| Crystal | Symmetry | Case | Method | Work function φ [eV] |
|---|---|---|---|---|
| (100)-oriented ordered Ba0.5Sr0.5RuO3 surface | I-42m | film thickness 11.1 Å | DFT-r2SCAN | 4.28 |
| (10-10)-oriented Pd3AgCu2 surface | P-3m1 | film thickness 7.1 Å | DFT-r2SCAN | 4.77 |